Computed values

Hf<sub>3</sub>Pt<sub>4</sub>Bi<sub>4</sub> [I-42m] | r2SCAN meta-GGA | electron density of states mass: 0.29 m_e | effective density of conduction states at 300 K: 4e+18 per cm³ | distance to the next conduction band: 0.68 eV | hole mass: 0.43 m_e | hole density of states mass: 1.5 m_e | effective density of valence states at 300 K: 4.6e+19 per cm³
TlNbO<sub>4</sub> [Pnc2], on the lattice of InNbO4 | DFT (PBEsol) (remark: without LO-TO splitting) | highest zone-center phonon: 834 cm⁻¹
YScCu [Pnma] | r2SCAN meta-GGA | permittivity at 633 nm (ε1): -2.1 | permittivity at 633 nm (ε2): 16
Cu<sub>2</sub>AsSe<sub>2</sub>S [Cmc2<sub>1</sub>] | r2SCAN meta-GGA | wavelength (dip in reflectance): 620 nm | reflectance (dip in reflectance): 22 %
Ag4SO4 [I-42m] | r2SCAN meta-GGA | wavelength (dip in reflectance): 500 nm | reflectance (dip in reflectance): 13 %
Sc<sub>4</sub>GeSe<sub>2</sub>P [P2/m] | DFT (PBEsol) (remark: without LO-TO splitting) | highest zone-center phonon: 323 cm⁻¹
CrCu<sub>2</sub>Pd [P4/mmm], on the lattice of CrPt2Pd | r2SCAN+rVV10 | density of states within about 0.2 eV of the Fermi level: 0.479 states/eV per atom | mean Fermi velocity: 4.629 10⁵ m/s | spin polarisation near the Fermi level: 56.91 % | largest spin moment on one atom: 3.765 μB
Sb<sub>2</sub>SeS<sub>2</sub> [C2/m], hole transport | r2SCAN + SOC (remark: The undoped crystal's own electrons and holes change the coefficient by 10 μV/K or more up to 10¹⁸ per cm³ at 900 K, and the second set's often at heavier doping and lower temperature too. Those values hang on the gap, and on giving electrons and holes the same relaxation time. r2SCAN usually makes a gap too narrow. HSE06 gives these bands a gap of 1.36 eV) | Seebeck coefficient at 600 K (doping 1e+18 per cm³): 640 μV/K | Seebeck coefficient at 600 K (doping 1e+19 per cm³): 443 μV/K | Seebeck coefficient at 600 K (doping 1e+20 per cm³): 256 μV/K | Seebeck coefficient at 600 K (doping 1e+21 per cm³): 112 μV/K
ScGaGe [Cmcm] | r2SCAN meta-GGA | states at the Fermi level: 0.51 per eV per atom
Li<sub>2</sub>InICl<sub>2</sub> [I-42m] | HSE06 hybrid DFT | volume: 27.2 Å³ per atom
monoclinic CuNbO<sub>3</sub>(110) covered by cubic CoSi(110) | r2SCAN+rVV10 | shortest distance across: 1.68 Å | interface dipole: 0.18 eV
PtSi<sub>64</sub> [P-43m] | r2SCAN meta-GGA | electron density of states mass: 0.28 m_e | effective density of conduction states at 300 K: 3.7e+18 per cm³ | distance to the next conduction band: 0.40 eV | hole mass: 0.43 m_e | hole density of states mass: 0.93 m_e | effective density of valence states at 300 K: 2.3e+19 per cm³